DFT results

According to r2SCAN+rVV10 with HSE06 band edges, a substitutional Al impurity at the Zn site (Al_Zn) in strontium zinc antimonide SrZn2Sb2 (P-3m1) (Δμ at the growth limit of lowest defect ΔHf) has a defect formation energy of the +1 charge state for EF at the valence band edge of 0.17 eV and a defect formation energy of the 0 charge state for EF at the valence band edge of 0.54 eV. At the r2SCAN with HSE06 band edges level, V on W's site in Ba2SrWO6 (R-3) (in the growth that favours it most) shows a defect formation energy of the -1 charge state for EF at the valence band edge of 3.34 eV and a defect formation energy of the -2 charge state for EF at the valence band edge of 7.10 eV. At the r2SCAN with HSE06 band edges level, interstitial H in cubic Y2O3 (Ia-3) (in the growth that favours it most) shows a defect formation energy of the +1 charge state for EF at the valence band edge of -1.97 eV and a defect formation energy of the -1 charge state for EF at the valence band edge of 4.79 eV. At the r2SCAN with HSE06 band edges level, a substitutional Pb impurity at the Bi site (Pb_Bi) in BiSb3O9 (P21/m) (in equilibrium with the host's decomposition products) shows a defect formation energy of the -1 charge state for EF at the valence band edge of 2.99 eV. At the r2SCAN with HSE06 band edges level, interstitial Cu (Cu_i) in PbCl2-type CaF2 (Δμ at the growth limit of lowest defect ΔHf) (remark: further charges may be stable) shows a defect formation energy of the +2 charge state for EF at the valence band edge of -4.43 eV, a defect formation energy of the +1 charge state for EF at the valence band edge of -0.90 eV, a defect formation energy of the 0 charge state for EF at the valence band edge of 6.88 eV and a defect formation energy of the -1 charge state for EF at the valence band edge of 13.13 eV. At the r2SCAN+rVV10 with HSE06 band edges level, a Te-on-Zn antisite (Te_Zn) in defect chalcopyrite Ga2ZnTe4 (Δμ at the growth limit of lowest defect ΔHf) shows a defect formation energy of the +2 charge state for EF at the valence band edge of 0.92 eV, a defect formation energy of the +1 charge state for EF at the valence band edge of 0.99 eV, a defect formation energy of the 0 charge state for EF at the valence band edge of 1.50 eV, a defect formation energy of the -1 charge state for EF at the valence band edge of 2.71 eV and a defect formation energy of the -2 charge state for EF at the valence band edge of 4.16 eV. According to r2SCAN with HSE06 band edges, Cl on F's site in ZnAu2F8 (P21/c) (site 4e at 0.44 0.7 0.28, in the growth that favours it most) has a defect formation energy of the 0 charge state for EF at the valence band edge of 1.11 eV. At the r2SCAN with HSE06 band edges level, a native O interstitial (O_i) in tungsten oxide WO3 (P21/c) (Δμ at the growth limit of lowest defect ΔHf) shows a defect formation energy of the +2 charge state for EF at the valence band edge of -0.24 eV, a defect formation energy of the +1 charge state for EF at the valence band edge of 1.21 eV, a defect formation energy of the 0 charge state for EF at the valence band edge of 2.71 eV, a defect formation energy of the -1 charge state for EF at the valence band edge of 5.69 eV and a defect formation energy of the -2 charge state for EF at the valence band edge of 7.85 eV. According to r2SCAN with HSE06 band edges, P on As's site in Cd2SiAs4 (Pnma) (site 8d at 0.04 -0.01 0.67, in the growth that favours it most) has a defect formation energy of the 0 charge state for EF at the valence band edge of 0.16 eV. At the r2SCAN with HSE06 band edges level, interstitial H in RbLiHfS3 (Cmcm) (in the growth that favours it most) shows a defect formation energy of the +1 charge state for EF at the valence band edge of -0.11 eV and a defect formation energy of the -1 charge state for EF at the valence band edge of 3.83 eV. According to r2SCAN+rVV10 with HSE06 band edges, Zn on Se's site in MgZnSe2 (R3m) (site 3a at 0 0 0.13, in the growth that favours it most) has a defect formation energy of the +2 charge state for EF at the valence band edge of -0.14 eV, a defect formation energy of the +1 charge state for EF at the valence band edge of 1.19 eV, a defect formation energy of the 0 charge state for EF at the valence band edge of 2.94 eV, a defect formation energy of the -1 charge state for EF at the valence band edge of 5.36 eV and a defect formation energy of the -2 charge state for EF at the valence band edge of 8.34 eV. According to r2SCAN+rVV10 with HSE06 band edges, interstitial Cu (Cu_i) in cubic CdTe (Δμ at the growth limit of lowest defect ΔHf) has a defect formation energy of the +1 charge state for EF at the valence band edge of 0.23 eV, a defect formation energy of the 0 charge state for EF at the valence band edge of 1.79 eV and a defect formation energy of the -1 charge state for EF at the valence band edge of 4.16 eV. At the r2SCAN with HSE06 band edges level, interstitial H (H_i) in Al2Ag2TeS3 (C2) (Δμ at the growth limit of lowest defect ΔHf) shows a defect formation energy of the +1 charge state for EF at the valence band edge of 0.28 eV, a defect formation energy of the 0 charge state for EF at the valence band edge of 2.26 eV and a defect formation energy of the -1 charge state for EF at the valence band edge of 3.44 eV. According to r2SCAN with HSE06 band edges, a substitutional Sn impurity at the Bi site (Sn_Bi) in BGO (Bi4Ge3O12) (Δμ at the growth limit of lowest defect ΔHf) has a defect formation energy of the +1 charge state for EF at the valence band edge of -0.59 eV, a defect formation energy of the 0 charge state for EF at the valence band edge of 1.58 eV and a defect formation energy of the -1 charge state for EF at the valence band edge of 3.95 eV. At the r2SCAN+rVV10 with HSE06 band edges level, interstitial H (H_i) in cubic K3Sb (Fm-3m) (Δμ at the growth limit of lowest defect ΔHf) shows a defect formation energy of the +1 charge state for EF at the valence band edge of 0.32 eV and a defect formation energy of the -1 charge state for EF at the valence band edge of 2.34 eV. At the r2SCAN with HSE06 band edges level, a substitutional F impurity at the O site (F_O) in FrScSe2O8 (P-3) (Wyckoff position 2d (1/3, 2/3, 0.13), in equilibrium with the host's decomposition products) shows a defect formation energy of the +1 charge state for EF at the valence band edge of -1.49 eV, a defect formation energy of the 0 charge state for EF at the valence band edge of 1.25 eV and a defect formation energy of the -1 charge state for EF at the valence band edge of 4.37 eV. At the r2SCAN+rVV10 with HSE06 band edges level, N on Te's site in Ba2OTe (P4/nmm) (in the growth that favours it most) shows a defect formation energy of the +1 charge state for EF at the valence band edge of 1.45 eV, a defect formation energy of the 0 charge state for EF at the valence band edge of 2.34 eV and a defect formation energy of the -1 charge state for EF at the valence band edge of 4.21 eV. According to r2SCAN+rVV10 with HSE06 band edges, a native Nb interstitial (Nb_i) in gold niobium telluride Au3NbTe4 (P-43m) (Δμ at the growth limit of lowest defect ΔHf) has a defect formation energy of the +3 charge state for EF at the valence band edge of 2.40 eV, a defect formation energy of the +2 charge state for EF at the valence band edge of 2.30 eV, a defect formation energy of the +1 charge state for EF at the valence band edge of 2.48 eV, a defect formation energy of the 0 charge state for EF at the valence band edge of 3.42 eV and a defect formation energy of the -1 charge state for EF at the valence band edge of 4.53 eV. According to r2SCAN with HSE06 band edges, interstitial H (H_i) in orthorhombic antiperovskite Ca3SiO (Pnma) (Δμ at the growth limit of lowest defect ΔHf) (remark: further charges may be stable) has a defect formation energy of the +1 charge state for EF at the valence band edge of 0.72 eV and a defect formation energy of the -1 charge state for EF at the valence band edge of 1.87 eV. At the r2SCAN with HSE06 band edges level, a substitutional Sc impurity at the Mg site (Sc_Mg) in magnesium aluminum oxide Mg3Al14O24 (Cm) (lattice site 2a (0.17 0 0.42), growth environment most favourable for its incorporation) (remark: further charges may be stable) shows a defect formation energy of the +1 charge state for EF at the valence band edge of -3.54 eV. At the r2SCAN with HSE06 band edges level, Y vacancy in orthorhombic Y2TiO5 (Pnma) (site 4c at 0.14 0.25 0.56, in the growth that favours it most) shows a defect formation energy of the +3 charge state for EF at the valence band edge of 3.18 eV, a defect formation energy of the +2 charge state for EF at the valence band edge of 3.78 eV, a defect formation energy of the +1 charge state for EF at the valence band edge of 4.67 eV, a defect formation energy of the -2 charge state for EF at the valence band edge of 8.64 eV and a defect formation energy of the -3 charge state for EF at the valence band edge of 10.62 eV. According to r2SCAN with HSE06 band edges, interstitial O in PrBO3 (Pnma) (in the growth that favours it most) (remark: further charges may be stable) has a defect formation energy of the +1 charge state for EF at the valence band edge of 1.92 eV, a defect formation energy of the 0 charge state for EF at the valence band edge of 2.87 eV, a defect formation energy of the -1 charge state for EF at the valence band edge of 5.56 eV and a defect formation energy of the -2 charge state for EF at the valence band edge of 7.59 eV. At the r2SCAN+rVV10 with HSE06 band edges level, a substitutional F impurity at the O site (F_O) in HTeO3 (Pna21) (4a site (0.05, 0.55, 0.41), in equilibrium with the host's decomposition products) shows a defect formation energy of the +1 charge state for EF at the valence band edge of -1.43 eV and a defect formation energy of the -1 charge state for EF at the valence band edge of 3.63 eV. At the r2SCAN with HSE06 band edges level, an Ag vacancy (V_Ag) in SnAg2GeS4 (Pmn21) (Δμ at the growth limit of lowest defect ΔHf) shows a defect formation energy of the +1 charge state for EF at the valence band edge of 1.85 eV, a defect formation energy of the 0 charge state for EF at the valence band edge of 1.22 eV and a defect formation energy of the -1 charge state for EF at the valence band edge of 1.26 eV.